Calculated properties

r2SCAN+U gives CoYSrO4 (C2) a cobalt electric field gradient (Vzz) of 1.03 ×10²¹ V/m², a (Vxx − Vyy)/Vzz at the Co site of 0.17, an absolute value of the nuclear quadrupole coupling constant of cobalt of 10.4 MHz and a highest Co NQR frequency of 2.23 MHz. r2SCAN with HSE06 band edges predicts that a Vac(Ba) center in Y2BaSi2O7F2 (P-1) has a (-/2-) defect level above the top of the valence band of 2.00 eV and a (-/2-) defect level below the bottom of the conduction band of 4.93 eV.